With r2SCAN shifted to the HSE06 gap, we obtain for CdTcO4Br in C2/m a RI at 589 nm (along b) of 2.00, a refractive index at 589 nm normal to the bc plane of 2.05 and a n (E ∥ c, λ = 589 nm) of 2.07. Calculations on Bi1 Li1 O8 W2 in P2/c with r2SCAN shifted to the HSE06 gap + SOC yield a principal refractive index at 589 nm (4° from a) of 2.32, a RI at 589 nm (along b) of 2.34 and a n (λ = 589 nm, E nearly ⊥ ab) of 2.51. With r2SCAN shifted to the HSE06 gap, we obtain for S4 Sr1 Tm2 in Pnma an a-axis refractive index at 589 nm of 2.40, a RI at 589 nm (along b) of 2.46 and a n (E ∥ c, λ = 589 nm) of 2.45. Calculations on C₁₀H₈CdCl₄N₂ in P2₁/c with r2SCAN+rVV10 shifted to the HSE06 gap yield a principal refractive index at 589 nm (26° from a) of 1.62, a RI at 589 nm (along b) of 1.92 and a RI at 589 nm (26° from the c axis) of 1.97.